Computed values

DFT (r2SCAN) predicts that Al6Ni4MgSiO16 (I-42d, tetragonal) has an energy relative to competing phases of 11 meV per atom.